Calculated properties

Ge2Ni3Pd (P3m1); PET-OMat-S (machine-learned potential); cell volume V (Z = 2) 155.6 Å³
Ta5V (Cmmm); rev-vdW-DF2; cell volume V 206.8 Å³; number of formula units Z 2
Ru2NiPtAl4 (Cmmm); DFT (r2SCAN); cell volume V 208.9 Å³; number of atoms in the cell 16
CoMg5Ni2O8 (P4/mmm); DFT (r2SCAN) (remark: not the ground state); cell volume V (16 atoms) 148.6 Å³